Computed values

Compound & Space group & Theory & R2SCAN gap with the coupling [eV] \\
\hline
Mg$_{2}$KCs$_{2}$H$_{7}$ & I4/mmm, tetragonal & r2SCAN + spin-orbit coupling & 3.77 \\